Crystal & Space group & Method & Mean atomic volume [A^3/atom] \\
\hline
Nb$_3$ZrC$_4$ & Cmmm, No. 65 & DFT-r2SCAN & 11.7 \\